DFT results

- LaCo2Ge in P63/mmc: r²SCAN absorption of a small sphere in water (400 to 700 nm) 21 μm²/μm³, absorption of a small sphere in water (700 to 1350 nm) 6.6 μm²/μm³
- Ni2NbSn in Fm-3m: r²SCAN absorption of a small sphere in water (400 to 700 nm) 7.3 μm²/μm³, absorption of a small sphere in water (700 to 1350 nm) 6.4 μm²/μm³
- Sr2Ag3Al in Cm: r²SCAN absorption of a small sphere in water (400 to 700 nm) 29 μm²/μm³, absorption of a small sphere in water (700 to 1350 nm) 5.3 μm²/μm³
- LaYIr2B2N2 in P4mm: r²SCAN absorption of a small sphere in water (400 to 700 nm) 14 μm²/μm³, absorption of a small sphere in water (700 to 1350 nm) 8.5 μm²/μm³
- Ag2Au2Zn7 in Imm2: r²SCAN absorption of a small sphere in water (400 to 700 nm) 12 μm²/μm³, absorption of a small sphere in water (700 to 1350 nm) 3.5 μm²/μm³
- WPt2 in Cmcm: r²SCAN absorption of a small sphere in water (400 to 700 nm) 6.7 μm²/μm³, absorption of a small sphere in water (700 to 1350 nm) 3.2 μm²/μm³
- YZn11 in I41/amd: r²SCAN absorption of a small sphere in water (400 to 700 nm) 7.4 μm²/μm³, absorption of a small sphere in water (700 to 1350 nm) 3.2 μm²/μm³
- Fe3Ir in P2/m: r²SCAN absorption of a small sphere in water (400 to 700 nm) 14 μm²/μm³, absorption of a small sphere in water (700 to 1350 nm) 4.3 μm²/μm³
- Ba2Au3Ga4Al in P-4m2: r²SCAN absorption of a small sphere in water (400 to 700 nm) 20 μm²/μm³, absorption of a small sphere in water (700 to 1350 nm) 6.0 μm²/μm³
- Pt3AuBi8 in R-3: r²SCAN+rVV10 absorption of a small sphere in water (400 to 700 nm) 11 μm²/μm³, absorption of a small sphere in water (700 to 1350 nm) 3.3 μm²/μm³
- CaLa2Rh4Ga3 in P-4m2: r²SCAN absorption of a small sphere in water (400 to 700 nm) 14 μm²/μm³, absorption of a small sphere in water (700 to 1350 nm) 5.8 μm²/μm³
- ZrMn2Ge2 in I4/mmm: r²SCAN absorption of a small sphere in water (400 to 700 nm) 16 μm²/μm³, absorption of a small sphere in water (700 to 1350 nm) 5.8 μm²/μm³
- AgIn2Ga9 in P4/mmm: r²SCAN absorption of a small sphere in water (400 to 700 nm) 4.1 μm²/μm³, absorption of a small sphere in water (700 to 1350 nm) 1.1 μm²/μm³
- LaYPd4Si4 in P4/mmm: r²SCAN absorption of a small sphere in water (400 to 700 nm) 26 μm²/μm³, absorption of a small sphere in water (700 to 1350 nm) 6.2 μm²/μm³
- Cs2Au3Tl in Pmma: r²SCAN absorption of a small sphere in water (400 to 700 nm) 22 μm²/μm³, absorption of a small sphere in water (700 to 1350 nm) 6.3 μm²/μm³
- TiRhPdGa in I-4m2: r²SCAN absorption of a small sphere in water (400 to 700 nm) 8.9 μm²/μm³, absorption of a small sphere in water (700 to 1350 nm) 4.0 μm²/μm³
- Au4InBi in Cmcm: r²SCAN absorption of a small sphere in water (400 to 700 nm) 14 μm²/μm³, absorption of a small sphere in water (700 to 1350 nm) 2.8 μm²/μm³
- Ba2Au7As in P-4m2: r²SCAN absorption of a small sphere in water (400 to 700 nm) 21 μm²/μm³, absorption of a small sphere in water (700 to 1350 nm) 5.1 μm²/μm³
- Y4CTeSe2 in P2/m: r²SCAN absorption of a small sphere in water (400 to 700 nm) 14 μm²/μm³, absorption of a small sphere in water (700 to 1350 nm) 12 μm²/μm³
- Sc5Ir6Ga in Immm: r²SCAN absorption of a small sphere in water (400 to 700 nm) 20 μm²/μm³, absorption of a small sphere in water (700 to 1350 nm) 4.1 μm²/μm³
- SrSn8 in I4/mmm: r²SCAN absorption of a small sphere in water (400 to 700 nm) 6.8 μm²/μm³, absorption of a small sphere in water (700 to 1350 nm) 2.4 μm²/μm³
- Ca4AuN2 in Cmcm: r²SCAN absorption of a small sphere in water (400 to 700 nm) 18 μm²/μm³, absorption of a small sphere in water (700 to 1350 nm) 10 μm²/μm³
- ScNiPtGa in P-3m1: r²SCAN absorption of a small sphere in water (400 to 700 nm) 17 μm²/μm³, absorption of a small sphere in water (700 to 1350 nm) 5.8 μm²/μm³
- Au5Sb in P-62m: r²SCAN absorption of a small sphere in water (400 to 700 nm) 16 μm²/μm³, absorption of a small sphere in water (700 to 1350 nm) 3.0 μm²/μm³
- Cr3AlC in Pm-3m: r²SCAN absorption of a small sphere in water (400 to 700 nm) 12 μm²/μm³, absorption of a small sphere in water (700 to 1350 nm) 3.1 μm²/μm³
- Y2Pd2In3 in C2/m: r²SCAN absorption of a small sphere in water (400 to 700 nm) 20 μm²/μm³, absorption of a small sphere in water (700 to 1350 nm) 5.9 μm²/μm³
- YPdAuZn in R3m: r²SCAN absorption of a small sphere in water (400 to 700 nm) 28 μm²/μm³, absorption of a small sphere in water (700 to 1350 nm) 4.2 μm²/μm³
- MoPd14Cu in P4/mmm: r²SCAN absorption of a small sphere in water (400 to 700 nm) 13 μm²/μm³, absorption of a small sphere in water (700 to 1350 nm) 2.3 μm²/μm³
- NbSb2 in C2/m: r²SCAN absorption of a small sphere in water (400 to 700 nm) 7.3 μm²/μm³, absorption of a small sphere in water (700 to 1350 nm) 2.8 μm²/μm³
- Sc2TaPt9 in P4/mmm: r²SCAN absorption of a small sphere in water (400 to 700 nm) 7.1 μm²/μm³, absorption of a small sphere in water (700 to 1350 nm) 2.6 μm²/μm³
- Ta2Nb5W5 in C2/m: r²SCAN absorption of a small sphere in water (400 to 700 nm) 12 μm²/μm³, absorption of a small sphere in water (700 to 1350 nm) 4.6 μm²/μm³
- Mg13Ir3 in R-3c: r²SCAN absorption of a small sphere in water (400 to 700 nm) 19 μm²/μm³, absorption of a small sphere in water (700 to 1350 nm) 6.8 μm²/μm³